Simulation summary

Q: What does optB86b-vdW give for a two-dimensional crystal of 2H-tungsten ditelluride (space group P63/mmc) (1 monolayer)?
A: The energy of cleavage is 0.4 J/m^2.

Q: What does r²SCAN+D3(BJ) give for a two-dimensional crystal of Hf2ZrS4Se2 (space group C2/m) (N = 2 layers)?
A: The energy of cleavage is 0.3 J/m^2.

Q: What does PET-OMAD-S+D3(BJ) (machine-learned potential) give for a two-dimensional crystal of yttrium chloride (space group C2/m) (N = 2 layers)?
A: The energy of cleavage is 0.2 J/m^2.

Q: What does PBE+D3(BJ) give for a sheet of AsSbCl3I3 (space group P3) (1 layer)?
A: The energy of cleavage is 0.2 J/m^2.

Q: What does rev-vdW-DF2 give for a two-dimensional crystal of Ge2SSe (space group P21/m) (N = 2 layers)?
A: The energy of cleavage is 0.5 J/m^2.

Task: estimate the PET-OMAD-S+D3(BJ) (machine-learned potential) result for a two-dimensional crystal of Ga4TeSe3 (space group P2/m) (N = 2 layers).
Answer: energy of cleavage 0.5 J/m^2

Q: What does PBEsol+D3(BJ) give for a two-dimensional crystal of Zn2PBr (space group P3m1) (N = 2 layers)?
A: The energy of cleavage is 0.5 J/m^2.

Task: estimate the PBE+D3(BJ) result for a two-dimensional crystal of TiSSe (space group P3m1) (N = 2 layers).
Answer: energy of cleavage 0.6 J/m^2

Q: What does r²SCAN+D3(BJ) give for a two-dimensional crystal of vanadium diselenide (space group P-3m1) (N = 5 layers)?
A: The energy of cleavage is 0.5 J/m^2.

Q: What does PET-OMat-S+D3(BJ) (machine-learned potential) give for a two-dimensional crystal of O1-nickel dioxide (space group P-3m1) (1 monolayer)?
A: The energy of cleavage is 0.4 J/m^2.

Task: estimate the PBE+D3(BJ) result for a sheet of PtPdS4 (space group P2/m) (1 layer).
Answer: energy of cleavage 0.6 J/m^2

Q: What does PBE+D3(BJ) give for a two-dimensional crystal of ScSb3Se2Te4 (space group Pm) (N = 2 layers)?
A: The energy of cleavage is 0.5 J/m^2.

Task: estimate the PBE+D3(BJ) result for a two-dimensional crystal of SnCuO2 (space group P4mm) (N = 2 layers).
Answer: energy of cleavage 0.4 J/m^2

Q: What does PBE+D3(BJ) give for a two-dimensional crystal of hafnium trisulfide (space group P21/m) (1 monolayer)?
A: The energy of cleavage is 0.4 J/m^2.

Q: What does PBE+D3(BJ) give for a sheet of Bi2Sb2S3Te3 (space group Cm) (1 layer)?
A: The energy of cleavage is 0.4 J/m^2.

Q: What does PBE+D3(BJ) give for a two-dimensional crystal of InGaS2 (space group P-3m1) (N = 2 layers)?
A: The energy of cleavage is 0.3 J/m^2.